tetragonal PtNi4Co3 in P4/mmm, double counting: fixed, bands: r2scan, kelvin: 600 | r²SCAN+DMFT at 600 K with a fixed double counting | smaller of the magnetic-ion shares of the valence and conduction band edge states in DMFT, taken as 0 when no gap exists or a wide band sets it 0.00 %
monoclinic W2GdFrO8 in C2/c | r²SCAN+U | principal EFG component Vzz at the Fr site 11.0 ×10²¹ V/m² | quadrupole asymmetry parameter for francium 0.43 | principal EFG component Vzz at the Gd site 11.2 ×10²¹ V/m² | quadrupole asymmetry parameter for gadolinium 0.85 | Gd quadrupolar coupling magnitude 345 MHz | position of the highest-frequency peak in the gadolinium NQR spectrum 192 MHz
orthorhombic rubidium tetraselenotungstate (Rb2WSe4) in Pnma | r²SCAN+rVV10 (remark: without LO-TO splitting) | highest-frequency Γ mode without LO–TO splitting 330 cm-1
orthorhombic AlCoFe2 in Immm | r²SCAN | formation energy from the elements -0.24 eV per atom
cubic PuCaF6 in Fm-3m | r²SCAN | energy above the convex hull 88 meV/atom | atomization energy per atom 5.26 eV per atom | theoretical density 3.88 g cm⁻³ | formation energy per atom including spin-orbit coupling -3.977 eV per atom
rhombohedral GaInF6 in R-3 | r²SCAN | highest lattice vibrational frequency 633 cm-1 | maximum ωLO(Γ) 633 cm-1 | centroid of the phonon DOS 290 cm-1 | first-moment Debye temperature 557 K | largest phonon band gap 19 cm-1 | phonon zero-point energy EZP 54.0 meV/atom
orthorhombic BaB2Se6 in Cmce, missing selenium atom, site 16g at 0.21 0.19 0.59, in the growth that favours it most | r²SCAN with HSE06 band edges (remark: further charges may be stable) | defect formation enthalpy with the Fermi energy at midgap 1.07 eV
zinc blende beryllium sulfide | evGW0 | calculated Eg 4.92 eV [experiment: band gap 5.5 eV]
trigonal AlInAg2O4 in P312 | r²SCAN | calculated minimum vertical gap between the valence and conduction bands 1.38 eV
orthorhombic lanthanum tantalum oxynitride (LaTaON2) in Fmmm | HSE06 + SOC | ratio of a-axis electrical conductivity to relaxation time at 900 K without doping 0.00027 ×10¹⁸ per Ω m s | intrinsic σ/τ along b at 900 K 0.0012 ×10¹⁸ per Ω m s | undoped conductivity σ along lattice vector c divided by scattering time τ at 900 K 0.0014 ×10¹⁸ per Ω m s
NiScGa2S5 in P3m1 | r²SCAN+rVV10 | magnetization M 0.00 Bohr magnetons per atom
orthorhombic InHoBa2S5 in Cmc2_1 | r²SCAN+rVV10 shifted to the HSE06 gap (remark: 4f levels left out) | calculated absorption edge offset above Eg 0.11 eV | energy at which direct absorption first reaches 10 per micrometre 3.91 eV | 589 nm absorption coefficient due to k-conserving transitions 0.00 per μm | maximum theoretical PV efficiency for a 0.5-micrometer-thick absorber (direct absorption only) 6.4 %
Y2Se3 in C2/m, electrons | HSE06 + SOC | maximum power factor divided by relaxation time at 300 K 10 ×10¹⁰ W/(m K² s) | maximum power factor divided by relaxation time at 600 K 28 ×10¹⁰ W/(m K² s) | maximum power factor divided by relaxation time at 900 K 45 ×10¹⁰ W/(m K² s)
monoclinic MnBaSe2 in P2_1/c | r²SCAN+rVV10 | V/N 28.9 Å^3/atom
orthorhombic barium molybdate (BaMoO4) in Pnma | r²SCAN shifted to the HSE06 gap | energy at which direct absorption first reaches 1 per micrometre 5.99 eV | calculated absorption edge offset above Eg 0.10 eV | energy at which direct absorption first reaches 10 per micrometre 6.08 eV | 589 nm absorption coefficient due to k-conserving transitions 0.00 per μm | maximum theoretical PV efficiency for a 0.5-micrometer-thick absorber (direct absorption only) 0.0 %
tetragonal Pd4CoFe in P4/mmm | r²SCAN | L* 85 | color coordinate a* -1 | CIELAB yellow-blue coordinate b* 4 | CIE 1976 a,b chroma 4